formula; space group; system; theory; result
α-Ti; P63/mmc; -1.5% biaxial strain in the (0001) plane; DFT (PBEsol); "(ρλ)_ab 13.16 10⁻¹⁶ Ω m²; (ρλ)_c 9.501 10⁻¹⁶ Ω m²; E_strain 4.985 meV/atom; mean biaxial stress (tension positive) -3.201 GPa"
B2 TiRu; -; +1% biaxial strain in the (001) plane; DFT (PBEsol); "(ρλ)_ab 14.96 10⁻¹⁶ Ω m²; (ρλ)_c 14.70 10⁻¹⁶ Ω m²; E_strain 4.248 meV/atom; mean biaxial stress (tension positive) 4.723 GPa"
Ta2RuAg; I4/mmm; -; r2SCAN meta-GGA; "(ρλ)_ab 8.448 10⁻¹⁶ Ω m²; (ρλ)_c 9.294 10⁻¹⁶ Ω m²"
hexagonal magnesium diboride; -; at 10 GPa; DFT-LDA; "(ρλ)_ab 7.931 10⁻¹⁶ Ω m²; (ρλ)_c 9.480 10⁻¹⁶ Ω m²"
NaCl-type scandium monosulfide; -; +2.4% uniaxial strain along [001]; r2SCAN meta-GGA; "(ρλ)_ab 8.533 10⁻¹⁶ Ω m²; (ρλ)_c 9.138 10⁻¹⁶ Ω m²; E_strain 6.865 meV/atom; uniaxial stress σ (positive in tension) 5.021 GPa"
TiTaMo2; P4mm; -; r2SCAN meta-GGA; "(ρλ)_ab 5.750 10⁻¹⁶ Ω m²; (ρλ)_c 8.819 10⁻¹⁶ Ω m²"
CuAl; P4/mmm; -; DFT (PBE); "(ρλ)_ab 9.222 10⁻¹⁶ Ω m²; (ρλ)_c 6.457 10⁻¹⁶ Ω m²"
B32 NaIn; -; +1.2% biaxial strain in the (001) plane; DFT (PBEsol); "(ρλ)_ab 28.55 10⁻¹⁶ Ω m²; (ρλ)_c 31.26 10⁻¹⁶ Ω m²; E_strain 0.538 meV/atom; mean biaxial stress (tension positive) 0.287 GPa"
NbRuPtCu; P4mm; on the lattice of NbRuPtAl; DFT (PBEsol); "(ρλ)_ab 6.331 10⁻¹⁶ Ω m²; (ρλ)_c 12.99 10⁻¹⁶ Ω m²"
WMoC; I-4m2; -; DFT (PBEsol); "(ρλ)_ab 11.24 10⁻¹⁶ Ω m²; (ρλ)_c 12.04 10⁻¹⁶ Ω m²; Poisson's ratio ν_H in the Hill approximation 0.249; speed of sound (longitudinal, polycrystalline) 6.567 km s⁻¹; S-wave velocity of the polycrystalline material 3.798 km s⁻¹; Debye temperature (elastic) 546.2 K"
Heusler LiPd2Ge; -; -1% uniaxial strain along [001]; r2SCAN meta-GGA; "(ρλ)_ab 7.679 10⁻¹⁶ Ω m²; (ρλ)_c 7.953 10⁻¹⁶ Ω m²"
B2 YZn; -; +2% biaxial strain in the (001) plane, other dimensions held; DFT (PBEsol); "(ρλ)_ab 10.51 10⁻¹⁶ Ω m²; (ρλ)_c 10.64 10⁻¹⁶ Ω m²; E_strain 7.767 meV/atom; mean biaxial stress (tension positive) 2.753 GPa"
HfZrCN; P3m1; -; r2SCAN meta-GGA; "(ρλ)_ab 22.55 10⁻¹⁶ Ω m²; (ρλ)_c 8.339 10⁻¹⁶ Ω m²"
NiAs-type palladium monotelluride; -; at 3 GPa; DFT (PBEsol); "(ρλ)_ab 11.38 10⁻¹⁶ Ω m²; (ρλ)_c 6.788 10⁻¹⁶ Ω m²"
TiTaAl2; I4/mmm; -; r2SCAN meta-GGA; "(ρλ)_ab 10.96 10⁻¹⁶ Ω m²; (ρλ)_c 11.59 10⁻¹⁶ Ω m²"
MoSi2-type Ti2Pd; I4/mmm; -; r2SCAN meta-GGA; "(ρλ)_ab 10.25 10⁻¹⁶ Ω m²; (ρλ)_c 14.30 10⁻¹⁶ Ω m²"
delta′-niobium nitride; -; +1% biaxial strain in the (0001) plane; r2SCAN meta-GGA; "(ρλ)_ab 27.32 10⁻¹⁶ Ω m²; (ρλ)_c 18.89 10⁻¹⁶ Ω m²; E_strain 5.009 meV/atom; mean biaxial stress (tension positive) 7.398 GPa"
tungsten (W); -; -2% biaxial strain in the (001) plane; DFT-LDA; "(ρλ)_ab 6.991 10⁻¹⁶ Ω m²; (ρλ)_c 7.219 10⁻¹⁶ Ω m²"
Al; Fm-3m; -0.75% biaxial strain in the (001) plane; r2SCAN meta-GGA; "(ρλ)_ab 5.436 10⁻¹⁶ Ω m²; (ρλ)_c 5.308 10⁻¹⁶ Ω m²"
δ-WN; P-6m2; -; r2SCAN meta-GGA; "(ρλ)_ab 5.346 10⁻¹⁶ Ω m²; (ρλ)_c 5.049 10⁻¹⁶ Ω m²"
AuCuAl2; P3m1; -; DFT (PBEsol); "(ρλ)_ab 10.31 10⁻¹⁶ Ω m²; (ρλ)_c 11.38 10⁻¹⁶ Ω m²; Poisson's ratio ν_H in the Hill approximation 0.398; speed of sound (longitudinal, polycrystalline) 4.204 km s⁻¹; S-wave velocity of the polycrystalline material 1.734 km s⁻¹; Debye temperature (elastic) 236.2 K"
Y2Si; R-3m; -; DFT (PBEsol); "(ρλ)_ab 20.52 10⁻¹⁶ Ω m²; (ρλ)_c 23.23 10⁻¹⁶ Ω m²"
RbSe2; I4/mmm; -; r2SCAN meta-GGA; "(ρλ)_ab 36.06 10⁻¹⁶ Ω m²; (ρλ)_c 10.56 10⁻¹⁶ Ω m²"
TiMoN; P3m1; on the lattice of TiMoC; r2SCAN meta-GGA; "(ρλ)_ab 10.79 10⁻¹⁶ Ω m²; (ρλ)_c 9.791 10⁻¹⁶ Ω m²"